r2SCAN run on RbAl(SO₄)₂ (P3̄m1) (remark: has imaginary modes; without LO-TO splitting) finished: highest Γ-point phonon frequency = 1314 cm^-1
rev-vdW-DF2 run on Zn₂In₂S₂Se₃ (P3̄m1) (remark: without LO-TO splitting) finished: highest Γ-point phonon frequency = 353 cm^-1
PET-OMAD-S (machine-learned potential) run on YRu6P4 (P-6m2) (remark: without LO-TO splitting) finished: highest Γ-point phonon frequency = 414 cm^-1
r2SCAN run on K2Hf2O5 (Pnna) (remark: without LO-TO splitting) finished: highest Γ-point phonon frequency = 772 cm^-1